First-principles data

crystal & symmetry & functional & ΔE$_{f}$ [eV per atom] \\
\hline
tetragonal intermetallic MgCo & P4/nmm & DFT (r2SCAN) & 0.1 \\